Calculated properties

[r2SCAN] NaHCl2 in C2/m, No. 12: electronic contribution to the dielectric constant from r2SCAN = 2.46
[r2SCAN] Mg3GaN3 (magnesium gallium nitride) in R3m, No. 160: static dielectric constant ε0 = 11
[LAK] Ti2TaPd3Si2Ge in Pm, No. 6: electronic DOS in a window of about ±0.4 eV centered on the Fermi energy = 0.511 states/eV per atom
[r2SCAN] LiBi2SbO6 in P21/c: E_form = -1.6 eV per atom
[r2SCAN] Na2InNpO6 (sodium indium neptunium oxide) in P2_1/c, No. 14: magnetic moment per atom = 0.0 μB/atom
[PBE] CoNi2Si6 in P-3m1, +0.75% biaxial strain in the (0001) plane: mean atomic volume = 13 Å3/atom
[PET-MAD-S 1.6 (machine-learned potential)] B2AsN in P-4m2, No. 115: energy relative to the composition-weighted average of BN and BAs in their F-43m forms = 797.0 meV/atom
[HSE06] Ti-Pd-Pt-Sn compound Ti3PdPt2Sn3 in P3m1, No. 156: computed minimum direct band gap = 1.67 eV
[r2SCAN] Ti5ZnSb3 in P63/mcm: hyperbolic bandwidth = 0.00 eV, chroma C* = 8, L* colour parameter = 74, red–green coordinate a* = -1, color coordinate b* = 8, minimum plasma energy over polarizations = 2.26 eV
[r2SCAN] La-Ni-Pt compound LaNi4Pt in Cmmm, No. 65: maximum atomic magnetic moment μ_max = 0.56 Bohr magnetons, magnetic polarization J = 0.23 T, modulus of the electron spin polarization P(EF) = 54 %, magnetic energy difference ΔE = E_other − EFM (lowest-energy other order) = 25 meV per magnetic atom
[PBE] SrWO4 (strontium tungsten oxide) in P6_422, No. 181: crystal density = 4.42 g/cm3, E_coh = 6.38 eV per atom [experiment: SrWO4 (scheelite, I41/a): density 6.354 g/cm³]
[PBEsol] Ni-Pt-Zn compound NiPtZn2 in I4/mmm, No. 139: intrinsic resistivity at 300 K = 4 uOhm cm
[r2SCAN] NaFe2O2N in Cc: mean atomic volume = 13 Å3/atom
[PBEsol] hcp Cd, at p = 3 GPa: lowest ω_opt(Γ) (< 0 if imaginary) = 48.15 1/cm
[PET-MAD, by classical dynamics at 300 K] SrZnBiSb (strontium zinc bismuth antimonide) in I4/mmm, No. 139, temperature: 800: linear thermal expansivity at 300 K by molecular dynamics using a universal machine-learned force field = 23.3 ppm/K
[PBEsol] PtCu3 in Pm-3m, +1.5% biaxial strain in the (111) plane, other dimensions held (remark: doubtful): E_strained − E_unstrained = 7.342 meV/atom